DFT results

Calculations on Ni3MnTe8 (C2/m) with r2SCAN+rVV10 yield a mean atoms-in-molecules (AIM) charge on Ni of 0.10 e, a mean atoms-in-molecules (AIM) charge on Mn of 0.79 e and a mean atoms-in-molecules (AIM) charge on Te of -0.14 e.
With AM05, we obtain for chalcopyrite CuInS2 (I-42d, tetragonal) (-3% biaxial strain in the (100) plane) a minimum optical phonon frequency ω_min at the Γ point (imaginary modes negative) of 64.73 1/cm.
With DFT-r2SCAN, we obtain for Y in place of Mo at the interface of MoSi2(110) on Si(001) (1.12×10¹⁴ per cm²) (remark: another sort of site lies lower; an idealized interface; this method failed its lab check) a Schottky barrier height for electrons, φ_Bn of 0.45 eV and a hole barrier height of 0.33 eV.
With MACE-MPA-0+D3(BJ) (machine-learned potential), we obtain for orthorhombic Al3As2Bi (Imm2, orthorhombic) a bulk modulus B_0 of 70 GPa.
Calculations on Cu2MoO5 (C2/m) with r2SCAN with independent particles and HSE06's gap yield an Abbe's number of 14.1, a spread in the absorption edge across light polarizations of 0.10 eV, an ε_∞ (IPA) of 4.59, a photovoltaic efficiency limit for an absorber thickness of 500 nm of 2.5 % and an α at λ = 589 nm of 0.00 per μm.
With DFT-r2SCAN, we obtain for hexagonal BaZn2Al3 (P6/mmm, hexagonal) a width of the energy range where the principal components of Re ε differ in sign of 0.00 eV and an absorptive part ε_2 of the interband dielectric function averaged from 800 to 2500 nm of 37.
Calculations on N on the S site in hexagonal Ga2S3 (P6_1, hexagonal) (site 6a at 0.0 0.35 0.87) with r2SCAN with HSE06 band edges (remark: further charges may be stable) yield an ε(0/−1) − E_v of 0.63 eV and an E_c − ε(0/−1) of 2.29 eV.
With DFT-r2SCAN, we obtain for rhombohedral Sr2Pt6SiB (R-3m, rhombohedral) an unscreened plasma frequency of 3.43 eV, a Fermi velocity v_F (rms) of 6.13 ×10⁵ m/s, a resistivity–mean free path product (ρλ) of 27.4 ×10⁻¹⁶ Ω m², a lowest Drude plasma frequency of 2.90 eV, a highest plasma frequency ω_p in any direction of 3.66 eV and a ρ_0λ along the best axis of 24.3 ×10⁻¹⁶ Ω m².
Calculations on holes in YAlTeO6 (P-31c) with r2SCAN+SOC yield a maximum PF/τ at 600 K of 27 ×10¹⁰ W/(m K² s) and a maximum PF/τ at 900 K of 29 ×10¹⁰ W/(m K² s).
With RPBE, we obtain for the (100) surface of orthorhombic Zn2PtRu3O12 (Cmmm, orthorhombic) (slab: large) a RPBE adsorption energy of H2O of -0.50 eV, a RPBE adsorption energy of NH3 of -1.29 eV and a difference in adsorption energies ΔΔE_ads(H2O − NH3) at the RPBE level of 0.79 eV.
With r2SCAN+rVV10, we obtain for hexagonal ordered Ba0.5Sr0.5As (P-62m, hexagonal) a hydrostatic pressure coefficient of the energy gap of 9.4 meV/GPa, a calculated slope of E_g versus the natural logarithm of volume of -0.38 eV, a calculated derivative of the smallest direct gap with respect to ln V of 0.46 eV and an inverse volume compressibility of 40.4 GPa.
Calculations on orthorhombic NiTe2O5 (Pnma, orthorhombic) with r2SCAN+U yield a largest sphere-integrated spin magnetisation of 1.70 Bohr magnetons, a mean spin-splitting energy over the uppermost 1 eV of the occupied bands of 0.011 eV, an average spin splitting in the lowest 1 eV of unoccupied states of 0.017 eV and an E(best non-AM order) − E(best AM order) of 1.5 meV per magnetic atom.
With DFT-r2SCAN, we obtain for Tl2PdSe2 (Pbam) a calculated bandgap energy of 0.0 eV.
Calculations on rhombohedral Cs2Cu3SnF12 (R-3m, rhombohedral) with DFT-r2SCAN yield an electron density-of-states effective mass of 3.6 m₀, a N_c at room temperature of 1.7e+20 cm⁻³, an energy distance to the next-lowest conduction band with the same spin orientation of 0.69 eV, an energy distance to the bottom of the conduction band of opposite spin of 0.48 eV, an effective mass of a hole (m*_h) of 6.3 m₀ and a valence-band density-of-states effective mass of 4.0 m₀.
Calculations on orthorhombic Zn2SiO5 (Imm2, orthorhombic) (at 300 K) with DFT-r2SCAN yield a 50% thermal conductivity accumulation frequency at 100 nm grain size of 58 1/cm and a 90% thermal conductivity accumulation frequency at 100 nm grain size of 138 1/cm.
Calculations on GeC (P-6m2) (-3% biaxial strain in the (0001) plane) with DFT-HSE06 yield a calculated bandgap energy of 1.0 eV.